DFT results

At the r2SCAN+U shifted to the HSE06 gap level, SrCaMnTiO6 (P4mm) shows a refractive index for 589 nm light polarised normal to the c axis of 2.62 and a real part of the refractive index for E ∥ c at 589 nm of 2.46.
At the r2SCAN+rVV10 level, luzonite-type InGa3As4 shows a directionally averaged linear thermal expansion coefficient αL at 100 K of 2.8 ppm/K, a directionally averaged linear thermal expansion coefficient αL at 200 K of 5.4 ppm/K, a directionally averaged linear thermal expansion coefficient αL at room temperature of 6.1 ppm/K, a directionally averaged linear thermal expansion coefficient αL at 400 K of 6.4 ppm/K, a directionally averaged linear thermal expansion coefficient αL at 500 K of 6.5 ppm/K and a directionally averaged linear thermal expansion coefficient αL at 700 K of 6.7 ppm/K.
According to r²SCAN, MgZrAl2 (P4/mmm) has a plasma energy of 5.00 eV, a Fermi-surface rms average of vF of 8.18 ×10⁵ m/s, a product of resistivity and mean free path of 17.1 ×10⁻¹⁶ Ω m², a lowest plasma frequency ωp of 4.87 eV, a maximum Drude plasma frequency of 5.26 eV and a resistivity–mean free path product along the best axis of 16.4 ×10⁻¹⁶ Ω m².
At the r²SCAN level, full-Heusler Fe2VGa shows a pressure coefficient dω/dp of the highest optical phonon of 2.6 cm-1/GPa, a Grüneisen constant of the highest-frequency vibration of 1.59, a γ_min for phonon modes with ω ≥ 50 cm-1 of 1.59 and a bulk modulus B of 159 GPa.
At the HSE06+D3 level, TlTaSe3 (Pnma) shows a formation energy from the elements of -0.71 eV atom⁻¹.
At the r²SCAN level, Sb2O2Se (I4/mmm) shows a dNN(Sb–O) of 2.25 angstrom and a dNN(Sb–Se) of 3.19 angstrom.
At the r2SCAN+rVV10 level, C18H14Cl2PdS2 (P-1) shows an energy spacing of the two uppermost valence bands of 0.19 eV.
At the HSE06 level, AgBeCl4 (I-4) shows a calculated Eg of 1.34 eV.
According to GGA-PBEsol, the (11-20) facet of Ga3AlP2Sb2 (P3m1) (8.2 Å thick) has a calculated lowest direct bandgap of 1.273 eV.
According to r2SCAN+U, Co(SO4)2 (P1) has a VBM offset between the two spin channels of 0.11 eV and an opposite-spin conduction band edge above the CBM of 0.79 eV.
According to perturbation theory (r2SCAN), MgHg2CdS4 (I-42m) has an optical dielectric constant (AMSET input) of 6.2.
According to r²SCAN, ScCu3Zn9 (C2/m) has a ratio of absorption cross-section to particle volume for a small sphere suspended in water at wavelengths of 400 to 700 nm of 15 μm²/μm³ and a ratio of absorption cross-section to particle volume for a small sphere suspended in water at wavelengths of 700 to 1350 nm of 3.7 μm²/μm³.
According to r2SCAN+rVV10, the Ir(001)–rock salt-type KBr(001) interface (remark: this method failed a lab check: a work of adhesion's change between two substrates) has a work of interfacial separation per unit area of 0.61 J/m², an adhesion work (no more than twice the surface energy of the metal) of 0.61 J/m² and a Young contact angle θY of 146 °.
According to r2SCAN+rVV10, GeSb4Se7 (P-3m1) (4 GPa) has an atomic volume of 24.3 Å³ per atom.
According to r2SCAN with HSE06 band edges, a Ca self-interstitial in CaZn3O4 (Cm) (growth conditions most conducive to defect formation) (remark: further charges may be stable) has an E_f(q = +2, EF = E_VBM) of -2.74 eV and an E_f(q = 0, EF = E_VBM) of 3.09 eV.
At the r²SCAN level, Ru5Si3 (Cm) shows a Ru 4d PDOS at EF (states/eV/Ru atom) of 0.80 and a Si 3p PDOS at EF (states/eV/Si atom) of 0.10.